Calculated properties

[r2SCAN+rVV10] C7H5BrCl2O2 (space group P-1): calculated Eg = 3.31 eV
[HSE06] PbInSe₂Br (space group P2₁/m): calculated Eg = 1.79 eV
[HSE03+SOC] Mo2GeN (space group P63/mmc): calculated Eg = 0.00 eV
[HSE06+D3] CH₃N₃O₂Se (space group P1̄), (010) biaxial strain, ε = -0.8%: calculated Eg = 5.12 eV
[PBEsol] Co₂GaGe (cobalt gallium germanide) (space group Fm3̄m), ε_[111] = +2.25%, uniaxial: calculated Eg = 0.00 eV
[GW (G0W0@r2SCAN)] Bi4O4Se3 (space group Amm2): calculated Eg = 1.38 eV
[HSE06] Sr2CaRuO6 (space group P21/c): calculated Eg = 1.07 eV
[r2SCAN] GeSi2N4 (space group Cc): calculated Eg = 4.42 eV
[LDA] MoMnSe₄ (molybdenum manganese selenide) (space group C2/m), at the lattice parameters of CrMnSe₄: calculated Eg = 0.00 eV
[r2SCAN] Ta-Au compound TaAu₃ (space group Pmmn): calculated Eg = 0.00 eV
[r2SCAN] Sc₅Ni₂Te₂ (scandium nickel telluride) (space group Pnma): calculated Eg = 0.00 eV
[r2SCAN] AgAu₃Ga₄O₈ (silver gold gallium oxide) (space group R3̄m): calculated Eg = 0.50 eV
[PBEsol] Sr₃In₂O₆ (strontium indium oxide) (space group I4/mmm), (001) biaxial strain, ε = +1.5%: calculated Eg = 0.89 eV
[r2SCAN+rVV10] Rb₂Pa₂PuTe₆ (rubidium protactinium plutonium telluride) (space group C2/m): calculated Eg = 0.00 eV
[HSE06] InGa4N2As3 (space group R3m), at 3 GPa: calculated Eg = 0.00 eV
[r2SCAN+rVV10] RaAl2Br8 (space group P2/c): calculated Eg = 4.86 eV